formula & symmetry & method & remark & result \\
\hline
LiMg23MnMo7N32 & Cm & r2SCANh & - & unit cell volume 1612 Å³; number of formula units Z 2 \\
platinum & Fm-3m & TPSS & - & unit cell volume (4 atoms) 61.36 Å³; volume per atom 15.34 Å³ \\
silver nitrate & R3c & MACE-MPA-0+D3(BJ) (machine-learned potential) & doubtful: it relaxed to a cell whose proportions differ from the given one's by over 8% & unit cell volume (hexagonal axes) 389.5 Å³; number of atoms in the cell 30; volume per atom 12.98 Å³ \\
Ca₂SrN₂ & P-3m1 & r2SCAN+rVV10 & - & unit cell volume (Z = 1) 91.20 Å³; volume per atom 18.24 Å³ \\